DFT results

Crystal; Space group; Functional; Result
Sn4Hf5; P63/mcm, No. 193; r2SCAN+rVV10; "conventional cell volume 383.9 Å³; number of atoms in the cell 18; volume per atom 21.33 Å³"
AuPtTi; P4/nmm, No. 129; N12; cell volume V (6 atoms) 95.64 Å³